DFT-PBE run on chalcopyrite LiInTe2 finished: D_calc = 4.59 g/cm^3, energy relative to the most stable decomposition products = -47 meV/atom, cohesive energy E_c = 2.82 eV per atom [expt.: density 4.87 g/cm³ (tetragonal)]
DFT-HSE06 run on vacancy-ordered double perovskite K2PtBr6 finished: computed minimum direct energy gap = 2.01 eV
DFT-r2SCAN run on quadruple perovskite YbCu3Mn4O12 finished: D_calc = 6.86 g/cm^3, energy relative to the most stable decomposition products = -1 meV/atom, cohesive energy E_c = 4.90 eV per atom, total DOS at the Fermi energy = 0.40 per eV per atom
r2SCAN+D3(BJ)-ATM run on orthorhombic Sc3RuC4(100) (Immm), 8.2 Å film finished: computed electronic band gap = 0.00 eV